Computed values

Compound  Space group  Method  Unit-cell volume [Å³]  Number of formula units Z
Ni2Si  I4/mmm  DFT-PBEsol  72.54  2